Computed values

lithium zinc phosphide (LiZnP) (F4̄3m, cubic)
functional: evGW0
calculated band gap: 2.10 eV
measured: band gap 2.04 eV (half-Heusler)

Zr₁₃Co₁₄Pb₇Te₆ (R3, rhombohedral)
functional: DFT (r2SCAN)
calculated least direct gap: 0.91 eV

CdMgS₂ (P3m1, trigonal)
functional: DFT (PBEsol)
density: 3.541 g/cm³
mean distance to the nearest neighbour: 2.465 Å
lattice constant a: 4.070 Å
lattice constant c: 6.566 Å
mean distance from the Mg site to its 4 nearest neighbours: 2.454 Å

zinc-blende AlP (F-43m), -4.5% biaxial strain in the (001) plane
functional: DFT (PBEsol)
longitudinal speed of sound in a polycrystal: 8.078 km/s
transverse speed of sound in a polycrystal: 4.165 km/s
elastic Debye temperature: 516.2 K
measured: unstrained AlP (F-43m): Debye temperature 687 K (300 K)

Re₂O(PO₄)₂F (C2, monoclinic)
functional: DFT (r2SCAN)
largest atomic moment: 1.07 μB
magnetisation: 0.00 T
lead of parallel spins over the best other order: -15.6 meV per magnetic atom

SrGaGe (P3m1, trigonal)
functional: DFT (PBEsol)
density: 5.25 g/cm³
states at Fermi level: 0.42 per eV per atom

ScMnCoRu (F4̄3m, cubic)
functional: DFT (r2SCAN)
density: 7.44 g/cm³
cohesive energy: 4.80 eV/atom
states at Fermi level: 0.537 per eV per atom

KAgNiF₆ (F4̄3m, cubic)
functional: r²SCAN+U
density: 4.44 g/cm³
energy above competing phases: 126 meV/atom

NaTh₂As₃ (Immm, orthorhombic)
functional: r²SCAN+rVV10
net magnetic moment: 0.00 μB per atom

titanium carbosilicide (Ti₃SiC₂) (P6₃/mmc, hexagonal)
functional: DFT (PBE)
net magnetic moment: 0.00 μB per atom

gallium monosulfide (GaS), sheet, bilayer, 0° twist, S atop S
functional: r²SCAN+D3(BJ)
electron affinity: 3.82 eV

iron orthovanadate (FeVO₄) (I4₁md, tetragonal)
functional: r²SCAN+U
density: 4.69 g/cm³
measured: FeVO4 (P-1): density 3.68 g/cm³

sulvanite-type copper vanadium selenide
functional: DD-r²SCANH with spin-orbit coupling
excess of the least direct gap over the band gap by DD-r2SCANH: 0.36 eV

Sc3In2Se4 (P-3m1)
functional: r²SCAN+rVV10
width of the hyperbolic range of photon energy: 0.00 eV
chroma C*: 4
lightness L*: 62
redness a*: 1
yellowness b*: -4
least plasma energy over polarisations: 1.39 eV

CuNH₂ (Cmcm, orthorhombic)
functional: optB86b-vdW
volume: 10.6 Å³ per atom

Li3Ce3BeB2 (P-62m)
functional: DFT (r2SCAN)
lowest plasma frequency of any direction: 1.76 eV
highest plasma frequency of any direction: 2.41 eV
root-mean-square Fermi velocity: 1.62 10⁵ m/s
resistivity times mean free path: 22.2 10⁻¹⁶ Ω m²
resistivity times mean free path, along the best axis: 15.1 10⁻¹⁶ Ω m²
resistivity times mean free path, along the worst axis: 28.9 10⁻¹⁶ Ω m²